First-principles data

Rb4Al5In (space group Imm2) | TM (remark: doubtful: it includes the strain energy of another functional's geometry) | E_f 0.09 eV atom⁻¹
Lu6PtBi2 (space group P-62m) | r²SCAN | E_f -0.76 eV atom⁻¹
Li2RhIn (space group F-43m) | r²SCAN | E_f -0.41 eV atom⁻¹
MnPo (space group F-43m) | r2SCAN+rVV10 | E_f -0.23 eV atom⁻¹
BiHg3SeS3Br (space group P63mc) | r2SCAN+rVV10 | E_f -0.34 eV atom⁻¹
anti-CdI2-type Ta2C | revPBE | E_f -0.60 eV atom⁻¹; vs experiment: formation enthalpy = -51 kcal/mol (298 K)
CaLaPd2As2 (space group P-3m1) | HSE06 (remark: doubtful: it includes the strain energy of another functional's geometry) | E_f -1.32 eV atom⁻¹
Ca2TaNbO4F2 (space group Pm) | r²SCAN | E_f -3.30 eV atom⁻¹
SnAsTe3 (space group P21/m) | rev-vdW-DF2 | E_f -0.09 eV atom⁻¹
KNO3 (space group R3m) | MACE-MPA-0 (machine-learned potential) | E_f -1.19 eV atom⁻¹; vs experiment: KNO3 (niter, Pnma): formation enthalpy = -494.5 kJ/mol (298 K)
Y6Al2O (space group Fm-3m) | r²SCAN | E_f -0.86 eV atom⁻¹
Sb5Se (space group Imm2) | r2SCAN+rVV10 | E_f 0.01 eV atom⁻¹